iron(II) diphosphate in P21/c, No. 14 / hybrid DFT (HSE06) / highest spin magnetic moment among all atomic sites: 3.618 Bohr magnetons